DFT results

ZnPt2V (space group P4/mmm) was studied in r²SCAN, where its total magnetic moment equals 0.00 μB/formula unit.
SiSbH (space group Cmc2_1) was studied in r2SCAN+rVV10, where its total magnetic moment equals 0.00 μB/formula unit.
Within BLYP, Co4NiMgO8 (space group F-43m) (remark: another spin order may be lower) is found to have a total magnetic moment of 2.00 μB/formula unit.
Within PBEsol, scheelite NbGdO4 (remark: other calculations of this phase find no net moment) is found to have a total magnetic moment of 7.00 μB/formula unit.
Within optB88-vdW, 1T-HfTe2 is found to have a total magnetic moment of 0.00 μB/formula unit.
Within r2SCAN+U, CrCoO3 (space group R-3) is found to have a total magnetic moment of 0.00 μB/formula unit.
Within r²SCAN, Ta5NbC4 (space group C2/m) is found to have a total magnetic moment of 0.00 μB/formula unit.
Within r2SCAN+rVV10, Mg5As3H (space group P-43m) is found to have a total magnetic moment of 0.00 μB/formula unit.
Within r²SCAN, CaNi2P2 (space group I4/mmm) is found to have a total magnetic moment of 0.00 μB/formula unit.
SnFe3O5F3 (space group Pm) was studied in r2SCAN+U, where its total magnetic moment equals 5.00 μB/formula unit.
Within r2SCAN+rVV10, N2H8CoCl6 (space group I4/m) is found to have a total magnetic moment of 0.00 μB/formula unit.
Within r²SCAN, SnNi6Sb (space group P4/mmm) is found to have a total magnetic moment of 0.00 μB/formula unit.